Simulation summary

According to r²SCAN, Ca2GaSi (Amm2, no. 38) has a volume of the conventional unit cell (Z = 2) of 199.8 Å³. According to r²SCAN, SmNb3O9 (Pna21) has a volume of the conventional unit cell (52 atoms) of 616.2 Å³ and a volume per atom of 11.85 Å³.